Task: estimate the r²SCAN+U result for rhombohedral MnNi3Mg3O8 (R-3m) (600 K).
Answer: ω at 50% κph accumulation (100 nm grains) 117 1/cm and ω at 90% κph accumulation (100 nm grains) 345 1/cm

Q: What does r²SCAN+rVV10 give for monoclinic PdV3Sb3 (P21/c)?
A: The theoretical density is 7.77 g/cm^3, the energy relative to the most stable decomposition products is 24 meV/atom, the atomization energy per atom is 4.25 eV per atom and the D(EF) is 0.45 per eV per atom.